Simulation summary

Compound & Symmetry & Case & Theory & Remark & Result \\
\hline
PtCuF$_4$ & Immm & ε = +3% along [100], all other strain components zero & r2SCAN+D3(BJ) & - & magnetic moment 0.1 Bohr magnetons per atom \\
La2Rh6Sb & C2/m & - & r2SCAN & - & elastic tensor component C$_{44}$ 29.1 GPa; elastic tensor component C$_{55}$ 53.8 GPa; elastic tensor component C$_{66}$ 53.5 GPa; elastic tensor component C$_{15}$ 6.8 GPa; elastic tensor component C$_{25}$ -7.5 GPa; elastic tensor component C$_{35}$ -1.2 GPa \\
Ba$_4$Y$_2$Fe$_2$O$_{11}$ & Pmc2$_1$ & - & HSE06 & - & magnetic moment 0.0 Bohr magnetons per atom \\
MgZrO$_3$ & R3c & p-type carriers & HSE06 with spin–orbit coupling & - & absolute Seebeck coefficient S(T = 300 K) at doping level N = 1e+18 cm⁻³ 848 μV K⁻¹; absolute Seebeck coefficient S(T = 300 K) at doping level N = 1e+19 cm⁻³ 649 μV K⁻¹; absolute Seebeck coefficient S(T = 300 K) at doping level N = 1e+20 cm⁻³ 451 μV K⁻¹; absolute Seebeck coefficient S(T = 300 K) at doping level N = 1e+21 cm⁻³ 254 μV K⁻¹ \\
Tl$_2$HgMnBr$_6$ & P$\bar{1}$ & - & HSE06 & - & magnitude of the largest Mn magnetic moment within atomic spheres 4.50 μB \\
Ba$_2$Zn$_3$ & Cmcm & - & r2SCAN & - & Im ε$_{inter}$ at ħω = 3 eV 4.5; Im ε$_{inter}$ at ħω = 5 eV 3.4 \\
Ca$_4$CuAg$_3$ & Pmm2 & - & r2SCAN & - & avg. Bader vol. (Ca) 16.3 Å³; avg. Bader vol. (Cu) 32.4 Å³; avg. Bader vol. (Ag) 36.9 Å³ \\
BaAl2Te4 & P4/nbm & - & LDA & - & enthalpy of formation -0.9 eV per atom \\
SrHg$_2$O$_2$Cl$_2$ & P2$_1$/c & Pr atom occupying a Hg lattice site ($\mathrm{Pr_{Hg}}$), 4e (0.4, 0.67, 0.37) & r2SCAN with HSE06 band edges & further charges may be stable & number of unpaired electrons outside 4f shells in charge state +1 0.00; number of unpaired electrons outside 4f shells in charge state 0 1 \\
Ca5Ga2Sb6 & Pbam & - & HSE06 with spin–orbit coupling & - & intrinsic a-axis conductivity normalised by the relaxation time τ at 300 K 0.0024 ×10¹⁸ per Ω m s; intrinsic a-axis conductivity normalised by the relaxation time τ at 600 K 0.098 ×10¹⁸ per Ω m s; intrinsic a-axis conductivity normalised by the relaxation time τ at 900 K 0.38 ×10¹⁸ per Ω m s; intrinsic σ/τ along b at 300 K 0.0059 ×10¹⁸ per Ω m s; intrinsic σ/τ along b at 600 K 0.28 ×10¹⁸ per Ω m s; intrinsic σ/τ along b at 900 K 1.1 ×10¹⁸ per Ω m s \\
La8RuRhIr2 & P2/m & - & r2SCAN & - & avg. Bader vol. (La) 30.7 Å³; avg. Bader vol. (Ru) 36.5 Å³; avg. Bader vol. (Rh) 36.8 Å³; avg. Bader vol. (Ir) 38.8 Å³ \\
Zn2GaCr3Te8 & R-3m & - & r2SCAN+rVV10 & - & one-dimensional rms displacement of Zn atoms at 298 K 0.109 Å; one-dimensional rms displacement of Ga atoms at 298 K 0.122 Å; one-dimensional rms displacement of Cr atoms at 298 K 0.089 Å; one-dimensional rms displacement of Te atoms at 298 K 0.092 Å \\
Li$_5$BiO$_5$ & C2/m & - & r2SCAN & - & 6s-projected electron count per Bi site in the occupied bands 0.9; mean energy of the filled bismuth 6s states measured from the valence band edge -8.36 eV; 6p-projected electron count per Bi site in the occupied bands 1.1; mean energy of the filled bismuth 6p states measured from the valence band edge -3.76 eV; 2p-projected electron count per O site in the occupied bands 5.2; mean energy of the filled oxygen 2p states measured from the valence band edge -1.61 eV \\
TlPbI$_2$Br & Pmmm & at a pressure of 0.5 GPa & r2SCAN & - & conduction-band effective mass 0.59 m_e \\
Fe5Si3 & P63/mcm & (0001) surface, ending in Fe3Si3 over 2 Fe and, on the other side, ending in 2 Fe over Fe3Si3 & r2SCAN & - & avg. surface energy γ$_s$ 1.90 J/m²; mean tensile surface stress averaged over in-plane directions 0.4 N/m \\
PtVO$_4$ & I4$_1$md & 300 K & r2SCAN & - & third- to second-order force ratio F$_3$/F$_2$ in percent at classical thermal displacements 12; % of heat-carrying phonon scattering from 4ph processes 4; percentage contribution of tunneling to thermal conductivity 2 \\
Ti$_5$Al$_2$C$_3$(0001)/Pd$_3$B(001) & - & - & r2SCAN+rVV10 & - & interfacial work of separation 4.35 J/m²; shortest nearest-neighbour distance across the interface 2.34 Å; contact potential difference (CPD) -0.239 eV \\
K$_2$MgCl$_4$ (101) surface & I4/mmm & top layer a half-occupied layer of Cl, then K & r2SCAN+rVV10 & - & shift of the outer Cl atoms toward the vacuum, relative to the slab midplane 0.10 Å \\
Co3Ni2Pd2 & C2/m & - & r2SCAN & - & magnetic moment 1.1 Bohr magnetons per atom \\
Ti3As & I-4 & - & HSE06 & - & N(E) within ~0.4 eV of E$_F$ 0.494 states/eV per atom \\
Ca$_3$HfZr$_2$N$_6$ & C2/m & C atom occupying a N lattice site ($\mathrm{C_{N}}$), most favourable growth environment for this defect, position 4i, (x, y, z) = (0.17, 0, 0.06) & r2SCAN with HSE06 band edges & further charges may be stable & formation energy at the VBM for charge state +3 1.47 eV; formation energy at the VBM for charge state +2 2.32 eV; formation energy at the VBM for charge state 0 1.91 eV; formation energy at the VBM for charge state -1 2.51 eV \\
Pd$_2$Si(10$\bar{1}$0)/TaC(100) & - & - & r2SCAN+rVV10 & - & shortest nearest-neighbour distance across the interface 2.00 Å; contact potential difference (CPD) 1.06 eV \\
BaPt$_4$Ga & F$\bar{4}$3m & - & PBEsol & - & min. optical phonon freq. at Γ (imag. as negative) 19.59 cm⁻¹ \\
Li$_5$HF$_4$ & R$\bar{3}$m & - & r2SCAN & - & conduction-band effective mass 0.75 m_e \\
BaLaAgS$_3$ & Pnma & - & r2SCAN+rVV10 & - & E above hull 0.0 meV per atom; E$_{coh}$ per atom 5.10 eV per atom; mass per unit volume 5.12 g/cm^3 \\
La6Sb2AsTe3 & C2/m & - & N12 & - & volume per atom 32 Å³ per atom \\
CaTiF$_6$ & Fm$\bar{3}$m & - & PBEsol & - & min. optical phonon freq. at Γ (imag. as negative) 21.20 cm⁻¹; mean electronic dielectric constant ε$_∞$ 2.154; mean long-wavelength refractive index 1.468; refractive index difference n$_e$ − n$_o$ 0.000 \\
LiEu$_4$B$_3$N$_6$ & Im$\bar{3}$m & - & r2SCAN & - & B$_0$ 82 GPa \\
Y$_2$HfS$_5$ & Cmcm & - & r2SCAN with spin–orbit coupling & - & SOC-induced valence-band spin splitting 0.00 meV; k-linear spin-splitting coefficient of the valence band 0.00 eV Å; conduction-electron spin splitting 0.00 meV; conduction-band spin-splitting coefficient α 0.00 eV Å \\
FeNi(101)/Ag(111) & - & - & r2SCAN+rVV10 & - & interfacial work of separation 2.82 J/m²; shortest nearest-neighbour distance across the interface 2.51 Å; contact potential difference (CPD) 0.50 eV \\
Pd(AsF$_6$)$_2$ & P$\bar{1}$ & p-type carriers & HSE06 with spin–orbit coupling & The holes are so heavy that they may hop rather than move in bands, which the calculation assumes & absolute Seebeck coefficient S(T = 900 K) at doping level N = 1e+18 cm⁻³ 800 μV K⁻¹; absolute Seebeck coefficient S(T = 900 K) at doping level N = 1e+19 cm⁻³ 602 μV K⁻¹; absolute Seebeck coefficient S(T = 900 K) at doping level N = 1e+20 cm⁻³ 403 μV K⁻¹; absolute Seebeck coefficient S(T = 900 K) at doping level N = 1e+21 cm⁻³ 197 μV K⁻¹ \\
NaTlMgF$_6$ & P4$_2$nm & - & r2SCAN & - & r²SCAN energy gap without spin-orbit interaction 4.15 eV \\